Computed values

compound & space group & method & result \\
\hline
Pb2Sb2O7 & Fd-3m & r2SCAN & unit cell volume 1230 Å³; number of atoms in the cell 88 \\
Ca2ZrPbO6 & P4/mmm, no. 123 & PBE & unit cell volume (Z = 1) 146.7 Å³; volume per atom 14.67 Å³ \\
CsBiGeS4 & P2_1/c, no. 14 & r2SCAN+rVV10 & unit cell volume 792.4 Å³; number of formula units Z 4 \\
Nb2CoZn & P4/mmm, no. 123 & rMS-RPBEl & unit cell volume 59.28 Å³; number of atoms in the cell 4 \\
ReGe2 & I4/mmm, no. 139 & PET-MAD-S 1.6 (machine-learned potential) & unit cell volume (Z = 2) 88.93 Å³ \\
Mg5ZnS6 & C2/m, no. 12 & WC & unit cell volume 419.2 Å³; number of formula units Z 2; volume per atom 17.47 Å³ \\
KLaHfTiO6 & F-43m & SevenNet-l3i5 (machine-learned potential) & unit cell volume (40 atoms) 523.6 Å³ \\
ZrMo5C6 & P4/mmm & PBEsol & unit cell volume (Z = 1) 126.3 Å³; volume per atom 10.52 Å³ \\
HfTiRuPtSb2 & Cc, no. 9 & r2SCAN & unit cell volume (24 atoms) 484.2 Å³ \\
Hf2GaSb3 & P-4m2 & PBEsol & unit cell volume 129.1 Å³; number of formula units Z 1; volume per atom 21.52 Å³ \\
MoCoP2 & P63/mmc & r2SCAN & unit cell volume (Z = 2) 104.4 Å³ \\
Li4AsH & Cmc21 & r2SCAN+rVV10 & unit cell volume 305.0 Å³; number of atoms in the cell 24 \\
HgBe3S2Se2 & Pmm2, no. 25 & PET-MAD-S 1.6+D3(BJ) (machine-learned potential) & unit cell volume 144.1 Å³; number of atoms in the cell 8; volume per atom 18.01 Å³ \\
NbTeSe & P6_3mc, no. 186 & LDA & unit cell volume 134.5 Å³; number of formula units Z 2 \\
GaBNSb & P3m1, no. 156 & r2SCAN & unit cell volume 60.31 Å³; number of atoms in the cell 4 \\
Nb3CB2 & Amm2 & PBEsol & unit cell volume (Z = 4) 284.9 Å³ \\